Calculated properties

Formula  Symmetry  System  Method  Remark  Calculated band gap [eV]  lab value
BeMgCd2Te4  P-42m  -  HSE  -  2.34  -
CoPt5  Amm2  -  PBEsol+DMFT  -  0.00  -
K2Na2Mg3ZnP4  Fmm2  -  RS-DDH  -  2.21  -
CaIn₂O₄ (calcium indate)  Fd3̄m, No. 227  -  MGGAC  -  2.93  CaIn2O4 (Pnma): band gap = 3.2 eV (powder, approximate, RuO2-loaded photocatalyst)
LiS₂Sm  R3̄m, No. 166  -  DD-r2SCANH  4f levels left out  3.22  -
BaCuSe2  -  (001) film, about 9 Å thick (on the ordered crystal's own axes), with S for the outermost Se  HSE  -  0.00  -
Br₂HNd  P6₃/mmc, No. 194  -  an optimally tuned hybrid  4f levels left out  5.45  -
C₈H₁₄  P2₁/c, No. 14  -  HSE  -  5.84  -